Computed values

Calculations on Sr2Mg2Sb3 in C2/m, no. 12 with r²SCAN+rVV10 yield a mean on site force constant (Sr) of 58 N/m, a mean on site force constant (Mg) of 71 N/m and a mean on site force constant (Sb) of 90 N/m.
With r²SCAN, we obtain for Ca4Ag3F12 in Im-3, no. 204 a mean on site force constant (Ag) of 102 N/m, a mean on site force constant (Ca) of 148 N/m and a mean on site force constant (F) of 72 N/m.
Calculations on Ca2MgBiSb in Cmc21 with r²SCAN+rVV10 yield a mean on site force constant (Ca) of 58 N/m, a mean on site force constant (Mg) of 75 N/m, a mean on site force constant (Bi) of 80 N/m and a mean on site force constant (Sb) of 89 N/m.
Calculations on teepleite (Na2[B(OH)4]Cl) with r²SCAN yield a mean on site force constant (Na) of 47 N/m, a mean on site force constant (H) of 284 N/m, a mean on site force constant (B) of 539 N/m, a mean on site force constant (O) of 470 N/m and a mean on site force constant (Cl) of 53 N/m.